compound & space group & theory & crystallographic density D_x [g/cm^3] & avg. NN distance r_NN [Å] & cell parameter a [Å] & c lattice constant [Å] & average Ti-site bond length (6 nearest neighbors) [Å] \\
\hline
TaTiC2 & P4/mmm & GGA-PBEsol & 10.02 & 2.183 & 3.099 & 4.366 & 2.188 \\